Calculations on Mg4ScAlO7 [P63/mmc] with GGA-PBEsol yield a cell volume V of 293.5 Å³, a number of formula units Z of 2 and a volume per atom of 11.29 Å³.